LuPtGe (Pnma) / r2SCAN / DOS at the Fermi level: 0.344 per eV per atom
Na2AgSn (R3m) / r2SCAN / DOS at the Fermi level: 0.461 per eV per atom
DyRe2SiC (Cmcm) / r2SCAN / DOS at the Fermi level: 0.431 per eV per atom